DFT results

At the r²SCAN level, Fe4Co [C2/m] shows a plasma energy of 6.10 eV, an rms Fermi velocity ⟨v_F²⟩^(1/2) of 6.22 ×10⁵ m/s, a ρ·λ of 10.5 ×10⁻¹⁶ Ω m², a ħω_p,min of 5.91 eV, a largest intraband plasma frequency of 6.32 eV and a ρλ along the most favorable axis of 9.46 ×10⁻¹⁶ Ω m².

At the r²SCAN level, Fe3Pd12Pt [P4/mmm] shows a plasma energy of 4.94 eV, an rms Fermi velocity ⟨v_F²⟩^(1/2) of 4.29 ×10⁵ m/s, a ρ·λ of 11.9 ×10⁻¹⁶ Ω m², a ħω_p,min of 4.64 eV, a largest intraband plasma frequency of 5.08 eV and a ρλ along the most favorable axis of 10.7 ×10⁻¹⁶ Ω m².